First-principles data

| Crystal | Space group | Method | Result |
|---|---|---|---|
| monoclinic KRb3F2Cl2 | #6 | DFT (PBE) | cell volume V (8 atoms) 258.0 Å³ |
| K5As2O4(N3)3 | P1 | r²SCAN+rVV10 | unit cell volume (Z = 1) 345.4 Å³ |
| monoclinic Be3Sb2P4 | #14 | r²SCAN+rVV10 | conventional cell volume (72 atoms) 1387 Å³ |
| hexagonal silver hydrogen difluoride (AgHF2) | #194 | MACE-MPA-0 (machine-learned potential) | volume of the conventional unit cell 121.4 Å³; number of formula units Z 2; volume per atom 15.18 Å³ |